{"formula": "triclinic C₁₀H₂₀I₂Si₂", "sg": "P1̄", "xc": "r2SCAN+rVV10", "convex hull distance ΔE_hull [meV/atom]": 131, "cohesive energy of the solid [eV/atom]": 4.13, "ρ [g/cc]": 1.90, "SOC-corrected formation energy [eV/atom]": -0.115}
{"formula": "monoclinic BiCrF₅", "sg": "C2/c", "xc": "r2SCAN+U", "convex hull distance ΔE_hull [meV/atom]": 136, "ρ [g/cc]": 5.13, "SOC-corrected formation energy [eV/atom]": -2.521}
{"formula": "monoclinic NH₄CN₇", "sg": "P2₁", "xc": "r2SCAN+rVV10", "convex hull distance ΔE_hull [meV/atom]": 311, "cohesive energy of the solid [eV/atom]": 4.14, "ρ [g/cc]": 1.72}
{"formula": "orthorhombic NaUO₂Br₂", "sg": "Amm2", "xc": "r2SCAN+U", "convex hull distance ΔE_hull [meV/atom]": 43, "ρ [g/cc]": 4.89}
{"formula": "Ca2PdF6", "sg": "P42/mnm", "xc": "r2SCAN", "convex hull distance ΔE_hull [meV/atom]": 69, "cohesive energy of the solid [eV/atom]": 4.74, "ρ [g/cc]": 3.63}
{"formula": "(O2)AuF6", "sg": "P-1", "xc": "r2SCAN+rVV10", "convex hull distance ΔE_hull [meV/atom]": 5, "cohesive energy of the solid [eV/atom]": 2.44, "ρ [g/cc]": 5.03, "SOC-corrected formation energy [eV/atom]": -0.823}
{"formula": "monoclinic GeSi₂O₆", "sg": "C2/c", "xc": "r2SCAN", "convex hull distance ΔE_hull [meV/atom]": 42, "cohesive energy of the solid [eV/atom]": 5.94, "ρ [g/cc]": 2.97}
{"formula": "monoclinic K₂UNp₂Se₆", "sg": "C2/m", "xc": "r2SCAN+rVV10", "convex hull distance ΔE_hull [meV/atom]": 11, "cohesive energy of the solid [eV/atom]": 4.80, "ρ [g/cc]": 5.89, "SOC-corrected formation energy [eV/atom]": -1.684}